Simulation summary

formula  symmetry  system  method  remark  result  measured
AuSn with 1 of 10 Au atoms replaced by Co and 5 of 10 Sn atoms by Sb  -  -  r²SCAN  it fails the test of stability  volume change vs. the unreacted elements -1.61 %; formation energy -0.0830 eV/atom; formation energy relative to competing phases 0.052 eV/atom  -
ZrP2S7  Fddd  -  r2SCAN+rVV10  -  50 K vibrational entropy 23 J/(mol K); 100 K vibrational entropy 74 J/(mol K); 200 K vibrational entropy 173 J/(mol K); 298 K vibrational entropy 251 J/(mol K); 600 K vibrational entropy 409 J/(mol K); 1000 K vibrational entropy 533 J/(mol K)  -
Na4WO5  P-1  -  r²SCAN  -  50 K vibrational entropy 14 J/(mol K); 100 K vibrational entropy 50 J/(mol K); 200 K vibrational entropy 136 J/(mol K); 298 K vibrational entropy 208 J/(mol K); 600 K vibrational entropy 361 J/(mol K); 1000 K vibrational entropy 483 J/(mol K)  -
Zn-substituted Ni3Sn2 (1 of 12 Ni sites)  -  -  r²SCAN  -  volume change vs. the unreacted elements -13.8 %; formation energy -0.250 eV/atom; formation energy relative to competing phases 0.018 eV/atom  -
amorphous zirconium-tantalum-copper-phosphorus alloy (51 at.% Zr, 19 at.% Ta, 10 at.% Cu and 20 at.% P)  -  -  r²SCAN  a learned potential made the glass  DOS at the Fermi level 0.74 per eV per atom; γ_bare 2.0 ×10⁻⁴ k_B/K per atom  -
CaMnO(SeO3)  C2  -  PET-OMat, harmonic, on a structure that the potential relaxed and DFT didn't  -  ω_upper/ω_lower of the lowest phonon gap (MLIP, 1 if none) 1.02; zero-point vibrational energy (ZPVE) from a machine-learning interatomic potential 57.0 meV per atom; vibrational entropy at 298 K from a machine-learning potential 168.7 J/(mol K)  -
VPd2  Immm  -  r²SCAN  -  50 K vibrational entropy 7.2 J/(mol K); 100 K vibrational entropy 30.0 J/(mol K); 200 K vibrational entropy 70.2 J/(mol K); 298 K vibrational entropy 97.8 J/(mol K); 600 K vibrational entropy 148.5 J/(mol K); 1000 K vibrational entropy 186.3 J/(mol K)  -
Ba2SrRuO6  R-3  -  PBEsol+DMFT  not the ground state  Sommerfeld coefficient γ 55.79 mJ/(mol K²)  -
Cu2Sb  -  -  r²SCAN  -  volume change vs. the unreacted elements -11.1 %; formation energy 8.58 kJ/mol; formation energy relative to competing phases 8.7 kJ/mol; Young's modulus (Y) 108 GPa; bulk modulus 102 GPa; modulus of rigidity 41 GPa  -
Ni12IrGe3  P4/mmm  -  r²SCAN  -  energy above hull (E_hull) 35 meV per atom; atomization energy per atom 4.81 eV atom⁻¹; DOS at the Fermi level 0.81 per eV per atom; band-structure Sommerfeld coefficient γ_band 30.7 mJ/(mol K²); mass per unit volume 10.33 g cm⁻³; formation energy with SOC -0.154 eV atom⁻¹  -
Ti3Mn  Immm  -  r2SCAN, harmonic, at constant volume  -  harmonic phonon specific heat C_ph at 298 K using the r2SCAN functional 91.2 J/(mol K)  -
YTeO3(NO3)  Cmce  -  r2SCAN+rVV10  -  50 K vibrational entropy 18.9 J/(mol K); 100 K vibrational entropy 59.4 J/(mol K); 200 K vibrational entropy 131.4 J/(mol K); 298 K vibrational entropy 188.1 J/(mol K); 600 K vibrational entropy 312.3 J/(mol K); 1000 K vibrational entropy 417.6 J/(mol K)  -
TlPt2Se3  P-3m1  -  r²SCAN  -  50 K vibrational entropy 43.8 J/(mol K); 100 K vibrational entropy 102.0 J/(mol K); 200 K vibrational entropy 187.2 J/(mol K); 298 K vibrational entropy 243.0 J/(mol K); 600 K vibrational entropy 345.0 J/(mol K); 1000 K vibrational entropy 421.2 J/(mol K)  -
Zr2Mn3Ni  P63/mmc  double counting: fixed, bands: r2scan, kelvin: 600  r2SCAN+DMFT at 600 K with a fixed double counting  -  DMFT magnetic-ion character of the band-edge states (lesser of the two edge values, 0 if there is no gap or a broad band defines it) 0.00 %; electronic heat capacity coefficient by DMFT 60.6 mJ/(mol K²)  -
Mn5Co  C2/m  -  r²SCAN  -  energy above hull (E_hull) 24 meV per atom; atomization energy per atom 3.57 eV atom⁻¹; DOS at the Fermi level 0.50 per eV per atom; band-structure Sommerfeld coefficient γ_band 7.08 mJ/(mol K²); mass per unit volume 6.76 g cm⁻³  -
amorphous gallium-germanium-antimony-tellurium (17 at.% Ga, 6 at.% Ge, 27 at.% Sb and 50 at.% Te)  -  -  r2SCAN+rVV10  a learned potential made the glass  phonon entropy at 300 K 5.60 k_B per atom; E_ZPE 20.0 meV per atom  -
BaBe2N2  I4/mcm  -  r2SCAN+rVV10, harmonic, at constant volume  -  harmonic phonon specific heat C_ph at 298 K using the r2SCAN functional 79.5 J/(mol K)  -
CuNiAl3  Cmcm  -  PBEsol+DMFT  -  Sommerfeld coefficient γ 5.320 mJ/(mol K²)  -
CuCm2O4  I4/mmm  -  r²SCAN  -  energy above hull (E_hull) 0.0 meV per atom; atomization energy per atom 5.99 eV atom⁻¹; DOS at the Fermi level 0.19 per eV per atom; band-structure Sommerfeld coefficient γ_band 0.53 ×10⁻⁴ k_B/K per atom; mass per unit volume 11.08 g cm⁻³; M_tot 0.00 μB per formula unit  -
Rh2CuGe  Fm-3m  -  PBEsol+DMFT  -  Sommerfeld coefficient γ 4.136 mJ/(mol K²)  -
Co8RhS8  Fm-3m  -  r²SCAN  -  heat capacity at 50 K and constant volume 42 J/(mol K); heat capacity at 100 K and constant volume 151 J/(mol K); heat capacity at 200 K and constant volume 301 J/(mol K); heat capacity at 298 K and constant volume 359 J/(mol K); heat capacity at 600 K and constant volume 406 J/(mol K); heat capacity at 1000 K and constant volume 418 J/(mol K)  -
CsCl-type CsBr  Pm-3m  -  LDA  -  average linear thermal expansion coefficient at 300 K 37.32 10⁻⁶/K; Grüneisen parameter at 300 K 2.052; C_p(300 K) 52.82 J/(mol K); entropy S at T = 298.15 K 108.34 J/(mol K)  linear thermal expansion coefficient 48 10⁻⁶/K (cubic, single crystal), Grüneisen parameter 1.956 (CsCl structure, 300 K), heat capacity 52.9 J/(mol K) (298 K), standard entropy 113.1 J/(mol K) (298 K)
Sr2RhPdSn4  Amm2  -  r²SCAN  -  energy above hull (E_hull) 5 meV per atom; atomization energy per atom 3.97 eV atom⁻¹; DOS at the Fermi level 0.39 per eV per atom; band-structure Sommerfeld coefficient γ_band 7.28 mJ/(mol K²); mass per unit volume 7.15 g cm⁻³; formation energy with SOC -0.693 eV atom⁻¹  -
Ru2ZnGa2  P4/mbm  -  r²SCAN  -  energy above hull (E_hull) 46 meV per atom; atomization energy per atom 4.21 eV atom⁻¹; DOS at the Fermi level 0.11 per eV per atom; band-structure Sommerfeld coefficient γ_band 1.35 mJ/(mol K²); mass per unit volume 9.30 g cm⁻³  -
SrZrWO6  P-31c  -  r²SCAN  -  50 K vibrational entropy 21.6 J/(mol K); 100 K vibrational entropy 60.3 J/(mol K); 200 K vibrational entropy 133.2 J/(mol K); 298 K vibrational entropy 195.3 J/(mol K); 600 K vibrational entropy 329.4 J/(mol K); 1000 K vibrational entropy 438.3 J/(mol K)  -
Pd2AgGa  P4/mmm  -  PBEsol+DMFT  -  Sommerfeld coefficient γ 2.760 mJ/(mol K²)  -
Dy-124 (Ba2DyCu4O8)  -  -  r²SCAN  -  energy above hull (E_hull) 0.0 meV per atom; DOS at the Fermi level 0.15 per eV per atom; band-structure Sommerfeld coefficient γ_band 5.2 mJ/(mol K²); mass per unit volume 6.76 g cm⁻³; total moment (4f moments not included) 0.00 μB per formula unit  -
La2NiP  Cmcm  -  r2SCAN, harmonic  -  upper-to-lower edge frequency ratio of the lowest phonon band gap (r2SCAN, 1 if no gap) 1.13; r2SCAN ZPE 24.9 meV per atom; r2SCAN vibrational entropy at 298 K 160.8 J/(mol K)  -
BiTa7O19  P-6c2  -  r²SCAN  -  heat capacity at 50 K and constant volume 89 J/(mol K); heat capacity at 100 K and constant volume 219 J/(mol K); heat capacity at 200 K and constant volume 405 J/(mol K); heat capacity at 298 K and constant volume 508 J/(mol K); heat capacity at 600 K and constant volume 618 J/(mol K); heat capacity at 1000 K and constant volume 653 J/(mol K)  -
Nb3Mo2Ru  P4/mmm  -  PBEsol+DMFT  -  Sommerfeld coefficient γ 12.912 mJ/(mol K²)  -
Pt4Ga3Ge  Pm  -  r²SCAN  -  energy above hull (E_hull) 1 meV per atom; atomization energy per atom 5.05 eV atom⁻¹; DOS at the Fermi level 0.31 per eV per atom; band-structure Sommerfeld coefficient γ_band 5.84 mJ/(mol K²); mass per unit volume 13.52 g cm⁻³; formation energy with SOC -0.628 eV atom⁻¹  -
MgIrNiGa  F-43m  -  PBEsol+DMFT  -  Sommerfeld coefficient γ 5.012 mJ/(mol K²)  -